magnesium tantalum molybdenum oxide Mg2TaMoO6 (space group R3, #146), T = 300 K
functional: r2SCAN+U
50% thermal conductivity accumulation frequency at 100 nm grain size: 86 cm^-1
90% thermal conductivity accumulation frequency at 100 nm grain size: 233 cm^-1

cadmium beryllium telluride CdBeTe2 (space group Cm, #8), T = 300 K
functional: r2SCAN+rVV10
50% thermal conductivity accumulation frequency at 100 nm grain size: 47 cm^-1
90% thermal conductivity accumulation frequency at 100 nm grain size: 109 cm^-1